Al₂CeEuO₆ (space group Fm3̄m, no. 225) was studied in PBE, where its unit cell volume (Z = 4) equals 427.2 Å³.